Computed values

cubic NiGaSn (F-43m) | r2SCAN meta-GGA | density 7.93 g/cm³ | energy above competing phases 43 meV/atom | states at Fermi level 0.31 per eV per atom
GaTi5S8 (C2/m) | r2SCAN meta-GGA | plasma frequency 1.45 eV | rms Fermi velocity 1.94 ×10⁵ m/s | resistivity times mean free path 48.3 ×10⁻¹⁶ Ω m² | lowest plasma frequency 0.90 eV | highest plasma frequency 1.93 eV | resistivity times mean free path along best axis 28.8 ×10⁻¹⁶ Ω m²
tetragonal Ca4CoCuAg2N2 (I4/mmm) | r2SCAN meta-GGA | net moment 0.1 μB/atom
hexagonal ScNb2Zn6 (P6/mmm) | r2SCAN meta-GGA (remark: metallic, and in good metals electrons carry most of the heat) | bulk over shear modulus 1.51 | longitudinal sound speed 5.67 km/s | transverse sound speed 3.37 km/s | mean sound speed 3.73 km/s | Debye temperature 443 K | minimum lattice thermal conductivity 1.1 W/(m K)
F-43m BN(110) on I41/amd HfSiO4(110) | r²SCAN+rVV10 with HSE06 band edges | valence offset (film less substrate) 2.96 eV | conduction offset (film less substrate) 1.46 eV
monoclinic FrNp2F8 (C2/m) | r²SCAN+U | theoretical whole band gap of the insulating spin 6.50 eV
pyrite-type MnSe2 | r²SCAN0 | theoretical band gap 2.8 eV
monoclinic Li5Ag4AuSc6In4O20 (C2/m), Cd substitutional on In | the study of a defect (r²SCAN, against HSE06's band edges) | defect's formation energy in mid-gap, under the growth that favours it -0.36 eV